Simulation summary

We ran LDA on BiSbTi4O11 (Cm) and found that its volume of the unit cell (Z = 2) is 398.5 Å³.
When CaAlSnH (P3m1) is calculated with PBEsol, the volume of the unit cell is 79.22 Å³ and the number of formula units Z is 1.
When Ge4N8SiZr (I-4, tetragonal) is calculated with PET-OMat-S (machine-learned potential), the volume of the unit cell is 339.0 Å³ and the number of formula units Z is 2.
We ran WC on B2NSb (I-42d) and found that its volume of the unit cell (16 atoms) is 172.9 Å³.